DFT results

Crystal, Theory, Remark, Result, measured
AlF3(01−12) covered by Cd(0001), r2SCAN+rVV10 with HSE06 band edges, -, ΦBn 1.22 eV, -
Y2Au contact to GaAs(100), r2SCAN with HSE06 band edges, this method failed its lab check, ΦBn 0.14 eV; ΦBp 1.08 eV, -
GaTe monolayer/Sn(100), r2SCAN+rVV10 with HSE06 band edges, "this method failed a lab check: a barrier's change between two contacts, against spectra", ΦBn 0.643 eV; ΦBp 1.479 eV, -
Ti3Pt5 contact to H-terminated diamond(110), r2SCAN with HSE06 band edges, this method failed its lab check, ΦBn 4.85 eV; ΦBp 0.44 eV, -
cubic TiIr3(110)/cubic LaAlO3(110) stack, r2SCAN+rVV10 with HSE06 band edges, this method failed a lab check: a barrier's change between two metals on one substrate, ΦBn 1.44 eV; ΦBp 3.43 eV, -
Sn(100) on SnO2(100) (rutile structure), r2SCAN+rVV10 with HSE06 band edges, -, ΦBn -0.761 eV, -
β-gallia-structured Ga2O3(100) covered by La(111), r2SCAN+rVV10 with HSE06 band edges, -, ΦBn 0.17 eV, -
D019 Ti3Al(10-10)/monoclinic ZrO2(110) stack, r2SCAN+rVV10 with HSE06 band edges, this method failed a lab check: a barrier's change between two metals on one substrate, ΦBn 1.18 eV; ΦBp 4.02 eV, -
cubic LaMg(111)/hexagonal WS2(0001) stack, r2SCAN+rVV10 with HSE06 band edges, this method failed a lab check: a barrier's change between two metals on one substrate, ΦBn 0.42 eV; ΦBp 1.08 eV, -
orthorhombic Cu3Ge(100)/cubic C(111) stack, r2SCAN+rVV10 with HSE06 band edges, this method failed a lab check: a barrier's change between two metals on one substrate, ΦBn 4.64 eV; ΦBp 0.66 eV, -
PtSi contact to Si(100), r2SCAN with HSE06 band edges, this method failed its lab check, ΦBn 0.83 eV; ΦBp 0.29 eV, "PtSi on Si: Schottky barrier for electrons = 0.87 eV ((100) face, n-type), Schottky barrier for holes = 0.2 eV (300 K, p-type, back-sputtered surface, current-voltage)"
"PtSi contact to Si(111), with interfacial F", r2SCAN with HSE06 band edges, this method failed its lab check, ΦBn 0.64 eV; ΦBp 0.48 eV, -